Simulation summary

triclinic Al2Ni2NaSbSi2O12 [P-1, No. 2] / r²SCAN+U / magnetic moment 0.00 μB/formula unit
hexagonal Pt2YB [P6222, No. 180] / DFT (r2SCAN) / magnetic moment 0.00 μB/formula unit
triclinic V3CrO6 [P1, No. 1] / r²SCAN+U (remark: the magnetic order is undecided) / magnetic moment 0.00 μB/formula unit
KMn2O4 [C2/m] / r²SCAN+U / magnetic moment 7.0 μB/formula unit
monoclinic MnZn4Se5 [Cm, No. 8] / DFT (r2SCAN) / magnetic moment 0.00 μB/formula unit
PtFe3 [P4/mmm] / DFT-PBE / magnetic moment 8.53 μB/formula unit
Ti3Nb2Ge3 [P63/mcm] / DFT (LDA) / magnetic moment 0.00 μB/formula unit
monoclinic Al3ScN4 [Cm, No. 8] / hybrid DFT (HSE06) / magnetic moment 0.00 μB/formula unit
monoclinic RuSrO5 [P21/c, No. 14] / DFT (r2SCAN) / magnetic moment 2.00 μB/formula unit
Y4Sn2Ge [C2/m] / DFT (r2SCAN) / magnetic moment 1.69 μB/formula unit
monoclinic Au5Mn2 [C2/m, No. 12] / DFT (r2SCAN) / magnetic moment 0.00 μB/formula unit
RbNaCu2O4 [Cmmm] / r²SCAN+rVV10 / magnetic moment 0.00 μB/formula unit